Simulation summary

K2PdHg2Cl8 [C2/m], +3% biaxial strain in the (100) plane; AM05; theoretical band gap: 1.8 eV
Ta3B4 [Immm]; r2SCAN; thermal expansion coefficient along the a axis at room temperature: 3.6 10⁻⁶/K; coefficient of linear thermal expansion (CLTE) parallel to b at room temperature: 6.9 10⁻⁶/K; c-axis CTE at room temperature: 5.2 10⁻⁶/K
Hf4TiN4 [I4/m]; r2SCAN; E_form: -1.7 eV/atom
Sr3MgPtO6 [R-3c]; r2SCAN shifted to the HSE06 gap; n⊥c (λ = 589 nm): 2.02; refractive index along the c axis at 589 nm: 2.10
CuS2V [R3m]; r2SCAN; bulk modulus K: 92 GPa
Ca2MnO6Ta [P-1]; r2SCAN+U; Mn 3d electron count per atom (filled states): 4.9; barycentre of the filled part of the Mn 3d band referenced to the valence band edge Ev: -3.69 eV; Ta 5d electron count per atom (filled states): 2.4; barycentre of the filled part of the Ta 5d band referenced to the valence band edge Ev: -4.51 eV; O 2p electron count per atom (filled states): 5.1; barycentre of the filled part of the O 2p band referenced to the valence band edge Ev: -3.06 eV
AlIrO4 [Cmmm]; r2SCAN; Al 3p electron count per atom (filled states): 0.6; mean energy of the filled aluminum 3p states measured from the Fermi level: -5.25 eV; Ir 5d electron count per atom (filled states): 6.4; mean energy of the filled iridium 5d states measured from the Fermi level: -4.14 eV; O 2p electron count per atom (filled states): 4.9; mean energy of the filled oxygen 2p states measured from the Fermi level: -4.21 eV
Si5C [P3m1]; MACE-MPA-0 (machine-learned potential) (remark: without LO-TO splitting); top zone-centre optical mode: 638 1/cm
B4Fe2Mn [Immm]; r2SCAN; DOS(EF): 0.26 per eV per atom
ClPo [C2/m]; r2SCAN+rVV10; me* (DOS): 0.63 mₑ; NC (300 K): 1.3e+19 cm⁻³; energy separation between the two lowest conduction bands: 0.72 eV; effective mass of a hole (m*h): 1.2 mₑ; hole density-of-states effective mass: 4.4 mₑ; valence-band effective DOS at room temperature: 2.3e+20 cm⁻³
WIrB4 [P-6m2]; r2SCAN; elastic stiffness constant C11: 497 GPa; elastic stiffness constant C12: 203 GPa; elastic stiffness constant C13: 147 GPa; elastic stiffness constant C33: 927 GPa; elastic stiffness constant C44: 195 GPa
CrGdO6Se [P-31c]; r2SCAN+U; me* (DOS): 2.2 mₑ; NC (300 K): 8e+19 cm⁻³; energy difference from the first conduction band to the next with the same spin: 0.05 eV; effective mass of a hole (m*h): 8.1 mₑ; hole density-of-states effective mass: 10 mₑ; valence-band effective DOS at room temperature: 8.1e+20 cm⁻³